First-principles data

formula & symmetry & functional & result \\
\hline
VCuBi$_{2}$O$_{7}$ & P$\bar{1}$ & DFT-r2SCAN & elastic stiffness constant C$_{44}$ 34.9 GPa; elastic stiffness constant C$_{55}$ 36.9 GPa; elastic stiffness constant C$_{66}$ 45.2 GPa; elastic stiffness constant C$_{14}$ -0.8 GPa; elastic stiffness constant C$_{15}$ 30.3 GPa; elastic stiffness constant C$_{16}$ 5.5 GPa \\
Pt$_{8}$Ni & I4/mmm & DFT-r2SCAN & elastic stiffness constant C$_{11}$ 259 GPa; elastic stiffness constant C$_{12}$ 260 GPa; elastic stiffness constant C$_{13}$ 181 GPa; elastic stiffness constant C$_{33}$ 493 GPa; elastic stiffness constant C$_{44}$ 111 GPa; elastic stiffness constant C$_{66}$ 152 GPa \\
Bi$_{2}$PtPd$_{4}$ & C2/m & DFT-r2SCAN & elastic stiffness constant C$_{46}$ -9.1 GPa \\
AlGaSr$_{2}$S$_{5}$ & Cmc2$_{1}$ & DFT-r2SCAN & elastic stiffness constant C$_{11}$ 134 GPa; elastic stiffness constant C$_{12}$ 38.4 GPa; elastic stiffness constant C$_{13}$ 28.3 GPa; elastic stiffness constant C$_{22}$ 59.8 GPa; elastic stiffness constant C$_{23}$ 41.9 GPa; elastic stiffness constant C$_{33}$ 83.8 GPa \\
C$_{12}$H$_{9}$ClN$_{4}$OS & P$\bar{1}$ & r²SCAN+rVV10 & elastic stiffness constant C$_{45}$ 0.9 GPa; elastic stiffness constant C$_{46}$ 5.1 GPa; elastic stiffness constant C$_{56}$ -1.0 GPa \\
SnMgSr$_{2}$O$_{5}$ & Cmc2$_{1}$ & DFT-r2SCAN & elastic stiffness constant C$_{44}$ 67.2 GPa; elastic stiffness constant C$_{55}$ 37.4 GPa; elastic stiffness constant C$_{66}$ 67.6 GPa \\
schuetteite (Hg$_{3}$O$_{6}$S) & P3$_{1}$ & DFT-r2SCAN & elastic stiffness constant C$_{15}$ -2.1 GPa \\
EuSn & Cmcm & DFT-r2SCAN & elastic stiffness constant C$_{44}$ 16.8 GPa; elastic stiffness constant C$_{55}$ 44.3 GPa; elastic stiffness constant C$_{66}$ 16.0 GPa \\
C$_{8}$H$_{4}$K$_{2}$O$_{4}$ & P2$_{1}$/c & r²SCAN+rVV10 & elastic stiffness constant C$_{46}$ -1.8 GPa \\
Al$_{3}$Ho$_{2}$Ge$_{4}$ & Cmce & DFT-r2SCAN & elastic stiffness constant C$_{11}$ 98.4 GPa; elastic stiffness constant C$_{12}$ 54.0 GPa; elastic stiffness constant C$_{13}$ 70.6 GPa; elastic stiffness constant C$_{22}$ 161 GPa; elastic stiffness constant C$_{23}$ 62.3 GPa; elastic stiffness constant C$_{33}$ 133 GPa \\
cubic Laves phase Co$_{2}$Nb & - & DFT-r2SCAN & elastic stiffness constant C$_{11}$ 284 GPa; elastic stiffness constant C$_{12}$ 174 GPa; elastic stiffness constant C$_{44}$ 120 GPa \\
C$_{6}$H$_{4}$N$_{10}$S$_{2}$Zn & C2/c & r²SCAN+rVV10 & elastic stiffness constant C$_{46}$ 0.8 GPa \\